Calculations on NaMoP2O7 (space group P21/c) with r2SCAN+U yield an electron density-of-states effective mass of 2.6 mₑ, an effective density of states at the conduction band edge at 300 K of 1e+20 cm^-3, an energy separation to the next conduction band of the same spin of 0.08 eV, a m*_DOS,h of 19 mₑ, an effective DOS Nv (T = 300 K) of 2.1e+21 cm^-3 and an E(VB) − E(VB−1) in the spin channel of the valence-band maximum of 0.04 eV.